Calculated properties

DFT-r2SCAN predicts that BaZnAm2S5 (I4/mcm, no. 140) has an E above hull of 44 meV per atom, a cohesive energy of the solid of 4.39 eV per atom, an electronic DOS g(E_F) of 0.62 per eV per atom, a bare electronic specific heat coefficient γ of 13.23 mJ/(mol K²), a crystal density of 6.81 g/cm^3 and a formation energy with SOC of -1.877 eV per atom.
DFT-r2SCAN predicts that MnRh4Ir (Cmmm, no. 65) has an E above hull of 14 meV per atom, a cohesive energy of the solid of 5.51 eV per atom, an electronic DOS g(E_F) of 0.95 per eV per atom, a bare electronic specific heat coefficient γ of 13.44 mJ/(mol K²), a crystal density of 13.27 g/cm^3 and a formation energy with SOC of -0.160 eV per atom.
DFT-r2SCAN gives YNi4Pd (F-43m, no. 216) an E above hull of 84 meV per atom, a cohesive energy of the solid of 4.78 eV per atom, an electronic DOS g(E_F) of 0.96 per eV per atom, a bare electronic specific heat coefficient γ of 13.56 mJ/(mol K²) and a crystal density of 8.77 g/cm^3.
DFT-r2SCAN gives Y4Rh2Pd (I-42d, no. 122) an E above hull of 44 meV per atom, a cohesive energy of the solid of 5.26 eV per atom, an electronic DOS g(E_F) of 0.32 per eV per atom, a bare electronic specific heat coefficient γ of 5.32 mJ/(mol K²) and a crystal density of 6.88 g/cm^3.
DFT-r2SCAN predicts that Mg5Pd (P4/mmm, no. 123) has an E above hull of 39 meV per atom, a cohesive energy of the solid of 2.36 eV per atom, an electronic DOS g(E_F) of 0.29 per eV per atom, a bare electronic specific heat coefficient γ of 4.14 mJ/(mol K²) and a crystal density of 3.13 g/cm^3.
DFT-r2SCAN predicts that YPdZnGe2 (I-4m2, no. 119) has an E above hull of 0.0 meV per atom, a cohesive energy of the solid of 4.18 eV per atom, an electronic DOS g(E_F) of 0.20 per eV per atom, a bare electronic specific heat coefficient γ of 2.30 mJ/(mol K²) and a crystal density of 7.50 g/cm^3.
DFT-r2SCAN predicts that Pd2AuSe3 (P-3m1, no. 164) has an E above hull of 47 meV per atom, a cohesive energy of the solid of 3.46 eV per atom, an electronic DOS g(E_F) of 0.27 per eV per atom, a bare electronic specific heat coefficient γ of 3.84 mJ/(mol K²), a crystal density of 8.95 g/cm^3 and a formation energy with SOC of -0.247 eV per atom.
r2SCAN+U gives MgNiCoO4 (Imma, no. 74) an E above hull of 28 meV per atom, an electronic DOS g(E_F) of 0.07 per eV per atom, a bare electronic specific heat coefficient γ of 1.19 mJ/(mol K²) and a crystal density of 5.04 g/cm^3.
r2SCAN+rVV10 predicts that LaNi4Bi12 (Im-3) has an E above hull of 32 meV per atom, a cohesive energy of the solid of 3.33 eV per atom, an electronic DOS g(E_F) of 0.62 per eV per atom, a bare electronic specific heat coefficient γ of 24.8 mJ/(mol K²), a crystal density of 10.75 g/cm^3 and a formation energy with SOC of -0.090 eV per atom.
DFT-r2SCAN gives Sc2Ni3PtGa2 (P3m1, no. 156) an E above hull of 47 meV per atom, a cohesive energy of the solid of 4.88 eV per atom, an electronic DOS g(E_F) of 0.68 per eV per atom, a bare electronic specific heat coefficient γ of 12.80 mJ/(mol K²), a crystal density of 8.32 g/cm^3 and a formation energy with SOC of -0.702 eV per atom.
r2SCAN+rVV10 predicts that CuInTeS (R3m, no. 160) has an E above hull of 102 meV per atom, a cohesive energy of the solid of 3.47 eV per atom, an electronic DOS g(E_F) of 0.22 per eV per atom, a bare electronic specific heat coefficient γ of 2.08 mJ/(mol K²), a crystal density of 5.49 g/cm^3 and a formation energy with SOC of -0.379 eV per atom.
DFT-r2SCAN gives Ca5Ag2 (C2/c) an E above hull of 2 meV per atom, a cohesive energy of the solid of 2.51 eV per atom, an electronic DOS g(E_F) of 0.82 per eV per atom, a bare electronic specific heat coefficient γ of 13.58 mJ/(mol K²) and a crystal density of 2.96 g/cm^3.